First-principles data

Crystal & Symmetry & Theory & Result \\
\hline
BiSbTeSe$_2$ & No. 160 & DFT-PBEsol & volume of the conventional unit cell (hexagonal axes, Z = 3) 434.2 Å³ \\
WMoTe$_4$ & No. 38 & BEEF-vdW & unit cell volume 333.3 Å³; number of formula units Z 2; volume per atom 27.78 Å³ \\
TlCu$_5$S$_3$ & No. 63 & DFT-r2SCAN & volume of the conventional unit cell 653.0 Å³; number of formula units Z 4 \\
HfTiIr$_2$Au$_2$Ga$_2$ & No. 115 & SG4 & conventional cell volume 125.2 Å³; number of formula units Z 1; volume per atom 15.65 Å³ \\